DFT results

With r2SCAN, we obtain for Ta3Nb4Au2 (C2/m) an energy above the convex hull of 94 meV atom⁻¹, a cohesion energy of 6.30 eV atom⁻¹, a density of states at the Fermi level of 0.85 per eV per atom, a band value of the electronic specific heat coefficient of 17.91 mJ/(mol K²), a crystallographic density Dx of 13.55 g/cm3 and a DFT+SOC formation energy of -0.053 eV atom⁻¹.

With r2SCAN, we obtain for Pd2Pt9Zn (P4/mmm) an energy above the convex hull of 0.0 meV atom⁻¹, a cohesion energy of 5.22 eV atom⁻¹, a density of states at the Fermi level of 1.31 per eV per atom, a band value of the electronic specific heat coefficient of 37.1 mJ/(mol K²), a crystallographic density Dx of 18.74 g/cm3 and a DFT+SOC formation energy of -0.147 eV atom⁻¹.

Calculations on Pd4CuInP (P4/mmm) with r2SCAN yield an energy above the convex hull of 33 meV atom⁻¹, a cohesion energy of 4.20 eV atom⁻¹, a density of states at the Fermi level of 0.29 per eV per atom, a band value of the electronic specific heat coefficient of 4.83 mJ/(mol K²) and a crystallographic density Dx of 9.91 g/cm3.

With r2SCAN, we obtain for CaNiSb2 (P4/nmm) an energy above the convex hull of 67 meV atom⁻¹, a cohesion energy of 3.57 eV atom⁻¹, a density of states at the Fermi level of 0.54 per eV per atom, a band value of the electronic specific heat coefficient of 5.12 mJ/(mol K²), a crystallographic density Dx of 6.07 g/cm3 and a DFT+SOC formation energy of -0.609 eV atom⁻¹.